Calculated properties

r2SCAN meta-GGA predicts that K6O3F [P21/m] has a calculated full band gap of the gapped spin channel of 2.86 eV. r2SCAN meta-GGA gives monoclinic Li3CrV2Se6 [C2/m, No. 12] a calculated full band gap of the gapped spin channel of 1.51 eV.